First-principles data

compound & space group & method & result \\
\hline
orthorhombic Mg$_2$Ir$_2$Ga & Immm, orthorhombic & r2SCAN meta-GGA & plasma frequency 4.39 eV; rms Fermi velocity ⟨v_F²⟩^(1/2) 6.20 ×10⁵ m/s; product of electrical resistivity ρ and carrier mean free path λ 17.4 ×10⁻¹⁶ Ω m²; smallest intraband plasma frequency 3.11 eV; largest principal value of ω$_p$ 5.54 eV; best-axis ρλ 13.3 ×10⁻¹⁶ Ω m² \\
orthorhombic CoGa$_3$ & Cmcm, orthorhombic & r2SCAN meta-GGA & mean Co spin magnetic moment including the spin polarization it induces 0.52 Bohr magnetons \\